Simulation summary

RS-DDH run on triclinic MnC18N5H16O4 in #2 (remark: other calculations of this phase find no net moment) finished: total spin moment = 4.00 μB/formula unit
PBE+D3(BJ) run on trigonal VSe2 in #164 (remark: not the ground state) finished: total spin moment = 0.44 μB/formula unit
r²SCAN run on tetragonal Ba2Mn2Sn3Sb2 in #99 finished: total spin moment = 0.00 μB/formula unit
r²SCAN run on Na2BaMo2O8 in C2/c finished: total spin moment = 0.00 μB/formula unit
HSE run on L10 CoPt finished: total spin moment = 2.47 μB/formula unit
GGA-PBEsol run on tetragonal Rh2Co2Hg2AlGa in #115 finished: total spin moment = 0.40 μB/formula unit
r²SCAN run on rhombohedral NdNiAl4Ge2 in #166 (remark: 4f moments left out) finished: total spin moment = 0.00 μB/formula unit
r²SCAN run on tetragonal Mn7AuN2 in #123 finished: total spin moment = 16.92 μB/formula unit
r²SCAN+U run on SrTiO2 in I4/mmm finished: total spin moment = 0.00 μB/formula unit
r²SCAN+rVV10 run on hexagonal CsTi3Bi5 in #191 finished: total spin moment = 0.00 μB/formula unit
r²SCAN0 run on orthorhombic LiBF4 in #31 finished: total spin moment = 0.00 μB/formula unit
GGA-PBE run on Fe2Co3Pt3 in P-4m2 (remark: another spin order may be lower) finished: total spin moment = 11.97 μB/formula unit